iron(III) phosphate-II, at T = 600 K / r²SCAN+U / ω at 50% κ<sub>ph</sub> accumulation (100 nm grains) 113 1/cm / ω at 90% κ<sub>ph</sub> accumulation (100 nm grains) 325 1/cm
Pd<sub>3</sub>As<sub>2</sub>S<sub>8</sub> in P-3m1, at T = 300 K / r²SCAN+rVV10 / ω at 50% κ<sub>ph</sub> accumulation (100 nm grains) 36 1/cm / ω at 90% κ<sub>ph</sub> accumulation (100 nm grains) 143 1/cm
GdMoO4F in P21/c, at 300 K / DFT-r2SCAN / ω at 50% κ<sub>ph</sub> accumulation (100 nm grains) 53 1/cm / ω at 90% κ<sub>ph</sub> accumulation (100 nm grains) 410 1/cm
Na<sub>2</sub>BO<sub>2</sub>(OH) in Pnma, at T = 300 K / DFT-r2SCAN / ω at 50% κ<sub>ph</sub> accumulation (100 nm grains) 95 1/cm